Computed values

Crystal  Space group  Theory  Result
Ni2VGa  P4/mmm  r2SCAN  electron occupation of the 4p subshell per gallium atom 2.6; occupied Ga 4p band centre relative to E_F -4.76 eV
BaAuIn4  Cmcm  r2SCAN  electron occupation of the 5p subshell per barium atom 5.9; occupied Ba 5p band centre relative to E_F -13.82 eV; electron occupation of the 5d subshell per gold atom 9.6; occupied Au 5d band centre relative to E_F -5.16 eV; electron occupation of the 5s subshell per indium atom 1.3; occupied In 5s band centre relative to E_F -5.19 eV
Ti4Cr2C3As3  C2/c  r2SCAN  electron occupation of the 4s subshell per arsenic atom 1.6; occupied As 4s band centre relative to E_F -11.49 eV; electron occupation of the 4p subshell per arsenic atom 3.7; occupied As 4p band centre relative to E_F -3.66 eV
Pa2SeCl8  C2/m  r²SCAN+rVV10  electron occupation of the 6d subshell per protactinium atom 2.5; electron occupation of the 5f subshell per protactinium atom 1.6; occupied Pa 5f band center relative to the valence band maximum -1.76 eV; electron occupation of the 4p subshell per selenium atom 4.3; occupied Se 4p band center relative to the valence band maximum -0.62 eV; electron occupation of the 3p subshell per chlorine atom 5.2